Simulation summary

C9H6AuClN3PS3 in P-1 by r²SCAN+rVV10 -> E(VB) − E(VB−1) 0.00 eV
C₈H₇N₅O₂ in No. 2 by r²SCAN+rVV10 -> E(VB) − E(VB−1) 0.19 eV
Na₂SnTeO₆ in No. 14 by r²SCAN -> E(VB) − E(VB−1) 0.00 eV
TlAc(PO₄)₂ in No. 148 by r²SCAN -> E(VB) − E(VB−1) 0.00 eV
Sc2O2S in Fddd by r²SCAN -> E(VB) − E(VB−1) 0.00 eV
Cs₂CuNbSe₄ in No. 70 by r²SCAN+rVV10 -> E(VB) − E(VB−1) 0.00 eV
RbKLiAs in No. 160 by r²SCAN+rVV10 -> E(VB) − E(VB−1) 0.00 eV
HgBeS₂ in No. 122 by r²SCAN -> E(VB) − E(VB−1) 0.11 eV
Pm₄SmN₅ in No. 79 by r²SCAN -> E(VB) − E(VB−1) 0.00 eV
Li₈P₂S in No. 71 by r²SCAN -> E(VB) − E(VB−1) 0.08 eV
Sm₃Tb₅N₈ in No. 166 by r²SCAN -> E(VB) − E(VB−1) 0.00 eV
TiFeCoAl in No. 216 by r²SCAN -> E(VB) − E(VB−1) 0.00 eV
LiZnP₃O₉ in No. 19 by r²SCAN -> E(VB) − E(VB−1) 0.00 eV
SrSc₂O₄ in No. 63 by r²SCAN -> E(VB) − E(VB−1) 0.00 eV
orthorhombic CaCl₂ in No. 58 by r²SCAN+rVV10 -> E(VB) − E(VB−1) 0.00 eV
RbBiNb₂O₇ in No. 26 by r²SCAN -> E(VB) − E(VB−1) 0.04 eV